[r2SCAN+rVV10] BeCu2GeTe4 (I-4, #82): vibrational contribution to the free energy at 50 K = 30 meV atom⁻¹, vibrational contribution to the free energy at 100 K = 25 meV atom⁻¹, vibrational contribution to the free energy at 200 K = 3 meV atom⁻¹, vibrational contribution to the free energy at 298 K = -30 meV atom⁻¹, vibrational contribution to the free energy at 600 K = -173 meV atom⁻¹, vibrational contribution to the free energy at 1000 K = -421 meV atom⁻¹
[PBE+U] Co5BiO8 (R-3m): cell length a = 6.049 Å, unit cell dimension c = 15.40 Å
[PET-OMat-S (machine-learned potential)] SnCoSb (F-43m, #216): min. optical phonon freq. at Γ (imag. as negative) = 144.2 1/cm
[BEEF-vdW] Ga5N2P2Sb (R3m), (11-20) surface, 5.5 Å film: surface electron affinity (EA) = 4.7 eV
[r2SCAN] LaPtGa2Si (I4mm): unscreened Drude plasma energy = 4.24 eV, smallest principal value of unscreened ħω_p = 4.13 eV, lowest plasmon excitation energy = 14.41 eV, solar absorptance αs (opaque) = 42 %, light transmittance τv of a 10 nm layer = 22 %, width of the energy range where the principal components of Re ε differ in sign = 0.00 eV
[r2SCAN+rVV10] C5H11O6P (P-1): elastic stiffness constant C44 = 8.0 GPa, elastic stiffness constant C55 = 8.2 GPa, elastic stiffness constant C66 = 4.8 GPa, elastic stiffness constant C14 = -0.8 GPa, elastic stiffness constant C15 = -4.6 GPa, elastic stiffness constant C16 = 2.2 GPa
[r2SCAN+rVV10] MgBeC (P63/mmc): E_f = 0.0 eV/atom
[r2SCAN] Al8ZnRh2 (C2/m, #12): Vzz(Rh) = 2.16 ×10²¹ V/m², electric field gradient asymmetry η at the rhodium nucleus = 0.45, Vzz(Zn) = 3.37 ×10²¹ V/m², electric field gradient asymmetry η at the zinc nucleus = 0.33, magnitude of e²qQ/h at the Zn site = 9.95 MHz, highest Zn NQR frequency = 2.92 MHz
[r2SCAN] PdV6As (Pm-3, #200): real part ε1 of the complex permittivity for 633 nm light = -12, imaginary part of the dielectric function at 633 nm = 33
[r2SCAN+rVV10 with HSE06 band edges] hexagonal MoS2(0001) covered by β-Mg2V2O7(001): valence band offset of Mg2V2O7 with respect to MoS2 = -2.57 eV, conduction band offset of Mg2V2O7 with respect to MoS2 = 0.21 eV
[r2SCAN] AlCo6Ge (P4/mmm, #123): Al magnetic moment = -0.06 μ_B
[r2SCAN+rVV10 shifted to the HSE06 gap] SrCI (C2/m, #12): long-wavelength refractive index = 1.90, ε∞ = 3.59, refractive index at a wavelength of 589 nm = 1.95, optical anisotropy Δn in the long-wavelength limit = 0.124, birefringence at 589 nm = 0.140, Abbe number = 23
[r2SCAN] NbLi3O4 (P2/c, #13): effective mass of holes at 3° to the bc-plane normal = 1.4 m₀, mh* (3° from c) = 3.5 m₀, hole effective mass along b = 14 m₀
[r2SCAN] NbAlO3 (Pca21, #29): cell volume per atom = 11 Å³ per atom
[r2SCAN] Al2AuPt (P4mm, #99): real part ε1 of the complex permittivity for 633 nm light = -1.4, imaginary part of the dielectric function at 633 nm = 25
[r2SCAN+U] InCoTeO6 (P312, #149): ε∞ = 4.72, phonon contribution to the static permittivity = 5.96, refractive index = 2.17, refractive index anisotropy (Δn) = 0.238, reflectivity below the band gap = 0.137, electronic polarizability αe = 13.1 Å³ per formula unit